{"formula": "Cu₃LaO₄", "sg": "Pm-3n, cubic", "xc": "r²SCAN", "volume [Å³ per atom]": 11.9}
{"formula": "La4PtIn12", "sg": "Im-3m", "xc": "r²SCAN", "permittivity at 633 nm (ε1)": -14, "permittivity at 633 nm (ε2)": 25}
{"formula": "KLiTeI6", "sg": "P312", "xc": "r2SCAN+rVV10", "electron density of states mass [m_e]": 3.4, "effective density of conduction states at 300 K [per cm³]": 1.6e+20, "distance to the next conduction band [eV]": 0.09, "hole mass [m_e]": 5.3, "hole density of states mass [m_e]": 12, "effective density of valence states at 300 K [per cm³]": 1e+21}
{"formula": "P-3m1 CaMg₂Bi₂(0001)/P6₃/mmc MoSe₂(0001)", "xc": "r2SCAN+rVV10 with HSE06 band edges", "valence offset (film less substrate) [eV]": 1.39, "conduction offset (film less substrate) [eV]": 0.562}
{"formula": "Zr6NiC4", "sg": "Cmcm", "xc": "r²SCAN", "absorption of a small sphere in water (400 to 700 nm) [μm²/μm³]": 15, "absorption of a small sphere in water (700 to 1350 nm) [μm²/μm³]": 6.7}
{"formula": "(001) Nb₄CdCuBr₄F₂₄ surface", "sg": "P-1, triclinic", "xc": "r2SCAN+rVV10", "surface energy [J/m²]": 0.13}
{"formula": "zinc(II) oxide (ZnO)", "case": "C replacing O (CO)", "xc": "DD-RSH-CAM", "zero phonon line (electron capture at charge +4) [eV]": 2.23, "classical barrier to nonradiative capture (electron capture at charge +4) [eV]": 0.22}
{"formula": "IrZrSr₂O₆", "sg": "Fm-3m, cubic", "xc": "r²SCAN", "net spin moment (with spin-orbit coupling) [μB per formula unit]": 0.28}
{"formula": "Cd₃O₂", "sg": "Cc, monoclinic", "xc": "r²SCAN", "calculated band gap [eV]": 0.99}
{"formula": "Hf₈Mg", "sg": "I4/mmm, tetragonal", "xc": "r²SCAN", "mean Bader charge (Mg) [e]": 1.44, "mean Bader charge (Hf) [e]": -0.16}
{"formula": "BaSn2O3", "sg": "C2/c", "xc": "r²SCAN", "shear modulus [GPa]": 18.4, "Young's modulus [GPa]": 48.3, "Poisson ratio": 0.31, "density [g/cm³]": 5.60, "hydrostatic bulk modulus [GPa]": 42.5, "universal anisotropy index": 0.57}
{"formula": "In₂Ti₃Hf₃", "sg": "Pmmm, orthorhombic", "xc": "r²SCAN", "states at Fermi level with spin-orbit coupling [per eV per atom]": 0.73}